## hexagonal VMo₃Se₈ (space group P6̄m2)
r²SCAN+rVV10 results
average phonon frequency: 201 cm^-1
θ_D (from mean phonon frequency): 386 K
maximum phonon gap width Δω_max: 7 cm^-1
ZPVE: 37.4 meV/atom
c_V(298 K): 0.283 J/(g K)

## rhombohedral Ag₃BO₃ (silver orthoborate) (space group R3̄c)
r2SCAN results
Ag-projected ⟨ω_ph⟩: 100 cm^-1
B-projected ⟨ω_ph⟩: 864 cm^-1
O-projected ⟨ω_ph⟩: 465 cm^-1

## monoclinic Sn₅Se₇ (space group C2/m)
r²SCAN+rVV10 results
Sn-projected ⟨ω_ph⟩: 99 cm^-1
Se-projected ⟨ω_ph⟩: 122 cm^-1

## orthorhombic NaTaO3 (space group Pnma)
r2SCAN results
Na-projected ⟨ω_ph⟩: 176 cm^-1
Ta-projected ⟨ω_ph⟩: 177 cm^-1
O-projected ⟨ω_ph⟩: 425 cm^-1

## kutnahorite (CaMn(CO₃)₂)
r²SCAN+U results
Ca-projected ⟨ω_ph⟩: 211 cm^-1
Mn-projected ⟨ω_ph⟩: 185 cm^-1
C-projected ⟨ω_ph⟩: 1010 cm^-1
O-projected ⟨ω_ph⟩: 507 cm^-1

## tetragonal ThRh₂Si₂ (space group I4/mmm)
r2SCAN results
Th-projected ⟨ω_ph⟩: 96 cm^-1
Rh-projected ⟨ω_ph⟩: 167 cm^-1
Si-projected ⟨ω_ph⟩: 312 cm^-1

## monoclinic Y₃VO₅(OH)₃ (space group P2₁/m)
r²SCAN+U results
Y-projected ⟨ω_ph⟩: 190 cm^-1
V-projected ⟨ω_ph⟩: 382 cm^-1
O-projected ⟨ω_ph⟩: 418 cm^-1
H-projected ⟨ω_ph⟩: 1634 cm^-1

## Mn6SbO12 (space group R-3)
r²SCAN+U results
Mn-projected ⟨ω_ph⟩: 260 cm^-1
Sb-projected ⟨ω_ph⟩: 228 cm^-1
O-projected ⟨ω_ph⟩: 421 cm^-1

## Cu3Au-type VPt₃
r2SCAN results
V-projected ⟨ω_ph⟩: 203 cm^-1
Pt-projected ⟨ω_ph⟩: 123 cm^-1

## triclinic ZnIn₂Te₃S (space group P1)
r²SCAN+rVV10 results
Zn-projected ⟨ω_ph⟩: 135 cm^-1
In-projected ⟨ω_ph⟩: 118 cm^-1
Te-projected ⟨ω_ph⟩: 106 cm^-1
S-projected ⟨ω_ph⟩: 233 cm^-1

## LiHo3Ge2O8F2 (space group C2/c)
r2SCAN results
Li-projected ⟨ω_ph⟩: 301 cm^-1
Ho-projected ⟨ω_ph⟩: 141 cm^-1
Ge-projected ⟨ω_ph⟩: 303 cm^-1
O-projected ⟨ω_ph⟩: 463 cm^-1
F-projected ⟨ω_ph⟩: 265 cm^-1

## monoclinic Zn₃TeSe₂ (space group Cc)
r²SCAN+rVV10 results
Zn-projected ⟨ω_ph⟩: 145 cm^-1
Te-projected ⟨ω_ph⟩: 122 cm^-1
Se-projected ⟨ω_ph⟩: 160 cm^-1

## orthorhombic RbIO₂F₂ (rubidium difluoroiodate) (space group Pca2₁)
r2SCAN results
Rb-projected ⟨ω_ph⟩: 77 cm^-1
I-projected ⟨ω_ph⟩: 194 cm^-1
O-projected ⟨ω_ph⟩: 404 cm^-1
F-projected ⟨ω_ph⟩: 233 cm^-1

## palladium cobaltate delafossite
r²SCAN+U results
average phonon frequency: 427 cm^-1
θ_D (from mean phonon frequency): 819 K
maximum phonon gap width Δω_max: 62 cm^-1
ZPVE: 79.4 meV/atom
c_V(298 K): 0.351 J/(g K)
experiment: Debye temperature 310 K (along c, from out-of-plane resistivity)

## triclinic AgGeF₆ (space group P1̄)
r2SCAN results
Ag-projected ⟨ω_ph⟩: 143 cm^-1
Ge-projected ⟨ω_ph⟩: 301 cm^-1
F-projected ⟨ω_ph⟩: 323 cm^-1

## orthorhombic Cu₂CdSnSe₂S₂ (space group Fmm2)
r2SCAN results
Cu-projected ⟨ω_ph⟩: 110 cm^-1
Cd-projected ⟨ω_ph⟩: 97 cm^-1
Sn-projected ⟨ω_ph⟩: 139 cm^-1
Se-projected ⟨ω_ph⟩: 153 cm^-1
S-projected ⟨ω_ph⟩: 252 cm^-1

## rhombohedral Mn₃PS₈ (space group R3̄m)
r²SCAN+rVV10 results
Mn-projected ⟨ω_ph⟩: 244 cm^-1
P-projected ⟨ω_ph⟩: 295 cm^-1
S-projected ⟨ω_ph⟩: 266 cm^-1

## hexagonal CaGa₂As₂ (space group P6₃/mmc)
r2SCAN results
Ca-projected ⟨ω_ph⟩: 167 cm^-1
Ga-projected ⟨ω_ph⟩: 161 cm^-1
As-projected ⟨ω_ph⟩: 161 cm^-1

## Zn2GeSiN4 (space group P21)
r2SCAN results
Zn-projected ⟨ω_ph⟩: 189 cm^-1
Ge-projected ⟨ω_ph⟩: 288 cm^-1
Si-projected ⟨ω_ph⟩: 521 cm^-1
N-projected ⟨ω_ph⟩: 618 cm^-1

## orthorhombic tin monoselenide (space group Pnma)
r²SCAN+rVV10 results
Sn-projected ⟨ω_ph⟩: 90 cm^-1
Se-projected ⟨ω_ph⟩: 124 cm^-1

## triclinic CuRuF₆ (space group P1̄)
r2SCAN results
Cu-projected ⟨ω_ph⟩: 200 cm^-1
Ru-projected ⟨ω_ph⟩: 271 cm^-1
F-projected ⟨ω_ph⟩: 316 cm^-1

## monoclinic MgZrSe₃ (space group P2₁/m)
r²SCAN+rVV10 results
Mg-projected ⟨ω_ph⟩: 216 cm^-1
Zr-projected ⟨ω_ph⟩: 150 cm^-1
Se-projected ⟨ω_ph⟩: 142 cm^-1

## monoclinic La₂ScInO₆ (space group P2₁/c)
r2SCAN results
La-projected ⟨ω_ph⟩: 128 cm^-1
Sc-projected ⟨ω_ph⟩: 297 cm^-1
In-projected ⟨ω_ph⟩: 183 cm^-1
O-projected ⟨ω_ph⟩: 373 cm^-1

## cubic MgNbOsAl (space group F4̄3m)
r2SCAN results
Mg-projected ⟨ω_ph⟩: 302 cm^-1
Nb-projected ⟨ω_ph⟩: 208 cm^-1
Os-projected ⟨ω_ph⟩: 131 cm^-1
Al-projected ⟨ω_ph⟩: 292 cm^-1

## LaPdIrO6 (space group P-31c)
r2SCAN results
La-projected ⟨ω_ph⟩: 107 cm^-1
Pd-projected ⟨ω_ph⟩: 255 cm^-1
Ir-projected ⟨ω_ph⟩: 188 cm^-1
O-projected ⟨ω_ph⟩: 422 cm^-1

## monoclinic Bi₅CuS₈ (space group C2)
r2SCAN results
Bi-projected ⟨ω_ph⟩: 72 cm^-1
Cu-projected ⟨ω_ph⟩: 101 cm^-1
S-projected ⟨ω_ph⟩: 203 cm^-1

## Ba3(AsO4)2 (space group R-3m)
r2SCAN results
Ba-projected ⟨ω_ph⟩: 98 cm^-1
As-projected ⟨ω_ph⟩: 328 cm^-1
O-projected ⟨ω_ph⟩: 415 cm^-1

## orthorhombic CaGeSe₂ (space group Pmn2₁)
r²SCAN+rVV10 results
Ca-projected ⟨ω_ph⟩: 182 cm^-1
Ge-projected ⟨ω_ph⟩: 105 cm^-1
Se-projected ⟨ω_ph⟩: 122 cm^-1

## orthorhombic HfVP (space group Pnma)
r2SCAN results
Hf-projected ⟨ω_ph⟩: 137 cm^-1
V-projected ⟨ω_ph⟩: 265 cm^-1
P-projected ⟨ω_ph⟩: 343 cm^-1

## CaZnOS (space group P63mc)
r2SCAN results
Ca-projected ⟨ω_ph⟩: 204 cm^-1
Zn-projected ⟨ω_ph⟩: 160 cm^-1
O-projected ⟨ω_ph⟩: 395 cm^-1
S-projected ⟨ω_ph⟩: 248 cm^-1

## monoclinic SrAuScS₃ (space group P2₁/m)
r2SCAN results
average phonon frequency: 181 cm^-1
θ_D (from mean phonon frequency): 348 K
maximum phonon gap width Δω_max: 0 cm^-1
ZPVE: 33.7 meV/atom
c_V(298 K): 0.326 J/(g K)

## orthorhombic LiMgPO₄ (lithium magnesium phosphate) (space group Pnma)
r2SCAN results
Li-projected ⟨ω_ph⟩: 335 cm^-1
Mg-projected ⟨ω_ph⟩: 318 cm^-1
P-projected ⟨ω_ph⟩: 652 cm^-1
O-projected ⟨ω_ph⟩: 523 cm^-1